First-principles data

crystal	space group	functional	remark	result
TiMoGe4	P4/mmm	PBEsol	-	cell volume V (6 atoms) 91.12 Å³; volume per atom 15.19 Å³
Al4 Au3 Cu1 La2	P-4m2	r2SCAN+SOC	-	cell volume V (10 atoms) 202.1 Å³
Cs1 La1 O6 Ti2	C2/m	LDA	-	cell volume V (20 atoms) 336.4 Å³; volume per atom 16.82 Å³
In1 Ni5 Te1	P4/mmm	vdW-DF-C09	-	cell volume V (Z = 1) 98.24 Å³
MgCdSTe	P3m1	LDA	-	cell volume V 111.6 Å³; number of formula units Z 1
Mg1 N2 Ta1	I4_1/amd	r2SCAN	-	cell volume V 162.6 Å³; number of atoms in the cell 16
Co2TiGa	Fm-3m	r2SCAN+D3	-	cell volume V 193.4 Å³; number of atoms in the cell 16
Pt5Cu	Cmmm	BEEF-vdW	-	cell volume V (12 atoms) 184.3 Å³
Mo2TiS6	C2/m	rev-vdW-DF2	-	cell volume V 325.3 Å³; number of formula units Z 2
Br2 Cl1 I1 Sr2	P3m1	PET-OMAD-S (machine-learned potential)	-	cell volume V 272.3 Å³; number of atoms in the cell 6
Mg1 N2 V1	P6_3/mmc	MS2	-	cell volume V 72.72 Å³; number of atoms in the cell 8
Bi1 Pb3	Pm-3m	r2SCAN	-	cell volume V (Z = 1) 126.0 Å³
Hf1 O8 Ti2 W1	Cm	LDA	-	cell volume V 296.9 Å³; number of atoms in the cell 24; volume per atom 12.37 Å³
Pd2 Sc1 Si2	I4/mmm	HISS	-	cell volume V (Z = 2) 158.4 Å³
antiperovskite Mn3HgN	Pm-3m	r2SCAN	not the ground state	cell volume V 66.95 Å³; number of atoms in the cell 5
ZrSnSb	Pnma	PBEsol	-	cell volume V 279.6 Å³; number of formula units Z 4
hexagonal erbium disilicide	-	PBEsol	-	cell volume V 53.23 Å³; number of formula units Z 1
Ti3Mo2Cu	P4/mmm	OFR2	-	cell volume V 90.71 Å³; number of atoms in the cell 6
Nb1 Sn1 Ta1	I4mm	PET-MAD-S 1.6 (machine-learned potential)	-	cell volume V (Z = 2) 115.1 Å³
lithium hexafluorotitanate	P-31m	PBEsol	-	cell volume V (9 atoms) 91.20 Å³
C1 Ca2 Sb1 Sc1	P4/mmm	r2SCAN+rVV10	-	cell volume V 110.6 Å³; number of atoms in the cell 5
TiGa3	P63/mmc	r2SCAN	-	cell volume V (Z = 2) 126.8 Å³; volume per atom 15.85 Å³
Au6 Lu1 Y1	Pmm2	PBEsol	-	cell volume V 150.4 Å³; number of formula units Z 1; volume per atom 18.80 Å³
Ir1 Sc3 Zn2	P4/mmm	PBEsol	-	cell volume V (6 atoms) 104.3 Å³